Calculated properties

orthorhombic RbIF8 in Amm2, orthorhombic was studied in DFT-r2SCAN, where its total spin moment per formula unit equals 0.00 μB. GdNiO3 in Pnma was studied in DFT-r2SCAN (remark: the magnetic order is undecided), where its net moment equals 8.0 μB/formula unit. Within DFT-HSE06, CoNi3Al2 in P2/m (remark: another spin order may be lower) is found to have a magnetic moment per formula unit of 3.37 μB. Within DFT-r2SCAN, LaNbO3 in Pbca is found to have a net magnetic moment of 0.00 μB/formula unit.